First-principles data

## Zn3V4P6O24 (P-1, #2)
r2SCAN+U results
magnetization M: 0.0 μ_B/atom